First-principles data

DFT (r2SCAN) predicts that tetragonal YOF(1 0 1) surface (F-terminated, with O beneath) has an empty surface state depth below E_C of 1.86 eV and a mean in-plane tensile surface stress of 2.0 N/m.
r2SCAN+rVV10 gives CaSb2F8(2 0 -1) surface (C2/m, No. 12) (F-terminated, with F beneath) an empty surface state depth below E_C of 0.10 eV and a mean in-plane tensile surface stress of 0.9 N/m.